Computed values

Crystal, Space group, Method, Result
Ga6Ge5, #167, r2SCAN, mean Bader basin volume (Ga) 17.8 Å³; mean Bader basin volume (Ge) 22.9 Å³
Ca2AgGa6Sn, #115, r2SCAN, mean Bader basin volume (Ca) 15.1 Å³; mean Bader basin volume (Ag) 23.0 Å³; mean Bader basin volume (Ga) 21.5 Å³; mean Bader basin volume (Sn) 25.9 Å³
SrCaZn3, Cmcm, r2SCAN, mean Bader basin volume (Sr) 20.5 Å³; mean Bader basin volume (Ca) 17.3 Å³; mean Bader basin volume (Zn) 29.9 Å³
TbIr3B2, #191, r2SCAN, mean Bader basin volume (Tb) 14.8 Å³; mean Bader basin volume (Ir) 17.2 Å³; mean Bader basin volume (B) 7.0 Å³
C2H14F4O5SZr, P-1, r2SCAN+rVV10, mean Bader basin volume (Zr) 9.6 Å³; mean Bader basin volume (H) 3.5 Å³; mean Bader basin volume (C) 10.7 Å³; mean Bader basin volume (O) 17.7 Å³; mean Bader basin volume (S) 14.6 Å³; mean Bader basin volume (F) 15.5 Å³
Ce3Pa2PuN6, #12, r2SCAN, mean Bader basin volume (Ce) 19.2 Å³; mean Bader basin volume (Pa) 17.4 Å³; mean Bader basin volume (Pu) 18.4 Å³; mean Bader basin volume (N) 13.2 Å³
SrCa4S5, #12, r2SCAN, mean Bader basin volume (Sr) 18.0 Å³; mean Bader basin volume (Ca) 13.5 Å³; mean Bader basin volume (S) 33.6 Å³
Ag3GeS4, #121, r2SCAN, mean Bader basin volume (Ag) 21.5 Å³; mean Bader basin volume (Ge) 13.2 Å³; mean Bader basin volume (S) 25.3 Å³
Zn2GaAl, #123, r2SCAN, mean Bader basin volume (Zn) 15.5 Å³; mean Bader basin volume (Ga) 18.1 Å³; mean Bader basin volume (Al) 12.8 Å³
BaRhSn4, #63, r2SCAN, mean Bader basin volume (Ba) 26.2 Å³; mean Bader basin volume (Rh) 22.0 Å³; mean Bader basin volume (Sn) 27.0 Å³
GdAcO3, #62, r2SCAN, mean Bader basin volume (Gd) 14.3 Å³; mean Bader basin volume (Ac) 22.2 Å³; mean Bader basin volume (O) 15.4 Å³
Ca4Pt4Si3, #15, r2SCAN, mean Bader basin volume (Ca) 13.3 Å³; mean Bader basin volume (Pt) 28.2 Å³; mean Bader basin volume (Si) 17.1 Å³
Y4Ir3Ag, P4/mmm, r2SCAN, mean Bader basin volume (Y) 14.4 Å³; mean Bader basin volume (Ir) 28.2 Å³; mean Bader basin volume (Ag) 23.8 Å³
La3CrAl3Ge2, #189, r2SCAN, mean Bader basin volume (La) 22.9 Å³; mean Bader basin volume (Cr) 19.5 Å³; mean Bader basin volume (Al) 19.5 Å³; mean Bader basin volume (Ge) 29.5 Å³
PtSiSb, #14, r2SCAN, mean Bader basin volume (Pt) 22.5 Å³; mean Bader basin volume (Si) 13.8 Å³; mean Bader basin volume (Sb) 22.9 Å³
YRuB2, #62, r2SCAN, mean Bader basin volume (Y) 13.4 Å³; mean Bader basin volume (Ru) 17.4 Å³; mean Bader basin volume (B) 9.5 Å³